Simulation summary

compound & symmetry & system & method & remark & result \\
\hline
a-Fe–Co–B (45 at.% Fe, 25 at.% Co and 30 at.% B) & - & - & r2SCAN & a learned potential made the glass & specific heat capacity in the harmonic approximation at 100 K 0.224 J/(g K); specific heat capacity in the harmonic approximation at 150 K 0.332 J/(g K); specific heat capacity in the harmonic approximation at 200 K 0.401 J/(g K); specific heat capacity in the harmonic approximation at 250 K 0.447 J/(g K); specific heat capacity in the harmonic approximation at 300 K 0.478 J/(g K); specific heat capacity in the harmonic approximation at 400 K 0.515 J/(g K) \\
Ir2B & Fdd2 & - & r2SCAN & - & Ir 5d projected DOS at the Fermi level (states/eV per Ir atom) 1.13; B 2p projected DOS at the Fermi level (states/eV per B atom) 0.12 \\
ordered In$_{0.5}$Al$_{0.5}$Se(11$\bar{2}$0) slab & R3m & 5.6 Å thick & PBEsol & - & surface energy σ 0.38 J/m^2 \\
Cs$_3$Pr$_2$PmS$_6$ & C2/m & N$_{\mathrm{S}}$ center, on the 8j site with fractional coordinates 0.23, 0.34, 0.69 & DD-RSH-CAM & 4f levels left out & trap level E$_t$ − E$_v$ (3+/2+) 0.42 eV; trap depth E$_c$ − E$_t$ (3+/2+) 3.29 eV; trap level E$_t$ − E$_v$ (2+/+) 1.71 eV; trap depth E$_c$ − E$_t$ (2+/+) 1.99 eV; trap level E$_t$ − E$_v$ (+/-) 1.77 eV; trap depth E$_c$ − E$_t$ (+/-) 1.94 eV \\
Ti3Co2Al3 & P-62m & - & r2SCAN & - & cell volume per atom 14.6 Å³ per atom \\
melt-quenched amorphous Sb–Te–Se (37 at.% Sb, 55 at.% Te and 8 at.% Se) & - & - & r²SCAN with HSE06's shift & a learned potential made the glass & refractive index at a wavelength of 1550 nm 4.999 \\
LaY$_2$ZrN$_4$ & P2/m & - & r2SCAN & - & absorptive part of the interband relative permittivity at 3 eV 4.4; absorptive part of the interband relative permittivity at 5 eV 4.7 \\
C$_{12}$H$_{17}$OP & P2$_1$ & - & r²SCAN + spin-orbit coupling & - & electronic band gap at the r2SCAN+SOC level 4.07 eV \\
α-Fe$_6$Ga$_5$(20$\bar{1}$) slab & - & - & r2SCAN & - & surface energy σ 1.69 J/m^2 \\
Dy$_2$Pd$_2$In(110) slab & P4/mbm & top layer half a plane of In, then Dy & r2SCAN & - & mean in-plane tensile surface stress 1.1 N/m \\
Ba4AgAs & P2/m & - & SOGGA & doubtful: it includes the strain energy of another functional's geometry & ΔE$_f$ -0.39 eV/atom \\
La$_2$MgCoAl & P4/mmm & - & r2SCAN & - & density of states at the Fermi level 0.86 per eV per atom \\